Simulation summary

[Boltzmann equation in the hybrid HSE06] In4AsP3 (Amm2): HSE06 BTE fraction of phonon thermal conductivity arising from intermode tunneling at room temperature = 0.19 %, max-to-min anisotropy ratio of the phonon thermal conductivity at room temperature from HSE06 BTE calculations = 1.15, smallest principal value of the lattice thermal conductivity tensor at room temperature (HSE06) = 37.8 W m-1 K-1, mean relative phonon linewidth at room temperature (BTE, HSE06) = 0.59 %, mean phonon thermal conductivity at room temperature from Boltzmann transport with the HSE06 hybrid functional = 40.43 W m-1 K-1